Calculated properties

Calculations on Ag3PSe4(110) [Pmn21] on top of MgGeN2(100) [Pna21] with r2SCAN+rVV10 with HSE06 band edges yield a valence offset (film less substrate) of 1.34 eV and a conduction offset (film less substrate) of -1.50 eV.

Calculations on C2ReTb2 [Pnma] with r2SCAN yield an interband ε2 (3 eV) of 11 and an interband ε2 (5 eV) of 7.2.

Calculations on La4O2Sb3Sr2 [I4/mmm] with r2SCAN+rVV10 yield a unscreened plasma energy of free electrons of 2.37 eV, a least unscreened plasma energy over polarisations of 0.28 eV, a lowest plasmon of 12.25 eV, a sunlight absorbed by an opaque piece of 65 %, a daylight through a 10 nm film of 58 % and a width of hyperbolic range of 0.04 eV.

Calculations on the (100) facet of Al8Fe4Ho [I4/mmm] (top layer HoAl4, then Al) with r2SCAN yield a work function of 4.26 eV.